Calculated properties

According to r2SCAN shifted to the HSE06 gap, CmBN2 (R-3c) has a threshold energy for direct absorption of 1 per micrometer of 3.41 eV, a calculated optical absorption onset relative to E_g of 0.01 eV, a threshold energy for direct absorption of 10 per micrometer of 3.79 eV, a 589 nm absorption coefficient due to k-conserving transitions of 0.00 per μm and an ideal solar cell efficiency for a 0.5 μm thick absorber with direct absorption only of 1.6 %.

According to r2SCAN shifted to the HSE06 gap, KNa2AlH6 (R3) has a threshold energy for direct absorption of 1 per micrometer of 4.70 eV, a calculated optical absorption onset relative to E_g of 0.84 eV, a threshold energy for direct absorption of 10 per micrometer of 5.09 eV, a 589 nm absorption coefficient due to k-conserving transitions of 0.00 per μm and an ideal solar cell efficiency for a 0.5 μm thick absorber with direct absorption only of 0.0 %.